1. Lu$_{2}$TaNbO$_{8}$ (I$\bar{4}$): MACE-MPA-0+D3(BJ) (machine-learned potential) enthalpy of formation -3.4 eV per atom
2. NiPd$_{5}$ (C2/m), j: 0.0, double counting: fixed, bands: pbesol, kelvin: 600: PBEsol+DMFT at 600 K with J = 0 eV and a fixed double counting, paramagnetic DMFT bandgap E$_{g}$ in the PM phase 0.0 eV, DMFT long-time local moment along one axis in the paramagnetic state, maximum over sites 0.71 μB, max. local √⟨m_z²⟩ (DMFT) 1.03 μB
3. Sc8ZrN6 (R-3): r²SCAN volume 14 Å³ per atom
4. monoclinic AlAcTe2 (P21/m): PET-OMat-S (machine-learned potential) volume 32 Å³ per atom